Simulation summary

Zn6RuMg5 (Cmmm, #65) was studied in r²SCAN, where its energy above the ground-state hull equals 99 meV atom⁻¹, its cohesive energy E_c equals 2.06 eV atom⁻¹, its DOS at the Fermi level equals 0.32 per eV per atom, its bare electronic specific heat coefficient γ equals 8.9 mJ/(mol K²) and its crystallographic density D_x equals 5.26 g/cc.
Ta2PtAl3 (R-3m) was studied in r²SCAN, where its energy above the ground-state hull equals 25 meV atom⁻¹, its cohesive energy E_c equals 6.07 eV atom⁻¹, its DOS at the Fermi level equals 0.39 per eV per atom, its bare electronic specific heat coefficient γ equals 5.58 mJ/(mol K²), its crystallographic density D_x equals 11.43 g/cc and its formation energy per atom including spin-orbit coupling equals -0.671 eV atom⁻¹.